Simulation summary

At the DFT (PBEsol) level, cubic AgNi2Ti (space group Fm-3m) shows a unit cell volume of 208.5 Å³, a number of formula units Z of 4 and a volume per atom of 13.03 Å³.
According to HSE06+D3, monoclinic MgB2F8 (space group C2/m) (remark: doubtful) has a unit cell volume (Z = 2) of 256.1 Å³.
At the GFN1-xTB (tight binding) level, trigonal MoSSe (space group P3m1) (remark: doubtful: it relaxed to a cell whose proportions differ from the given one's by over 8%) shows a unit cell volume of 228.1 Å³ and a number of formula units Z of 4.
According to r2SCAN meta-GGA, eta-carbide Cr3Nb3C has a unit cell volume of 1520 Å³ and a number of formula units Z of 16.
At the r2SCAN meta-GGA level, tetragonal Bi2HgPtNa2 (space group I-42d) shows a unit cell volume of 634.8 Å³ and a number of atoms in the cell of 24.
At the DFT (PBEsol) level, CaHfSi2O7 (space group C2) shows a unit cell volume of 270.3 Å³, a number of formula units Z of 2 and a volume per atom of 12.29 Å³.
According to DFT (PBEsol), rhombohedral AcCsSe2 (space group R-3m) has a unit cell volume (hexagonal axes, Z = 3) of 448.2 Å³.
According to PBE+U, orthorhombic TiPbO3 (space group Amm2) has a unit cell volume of 129.4 Å³, a number of formula units Z of 2 and a volume per atom of 12.94 Å³.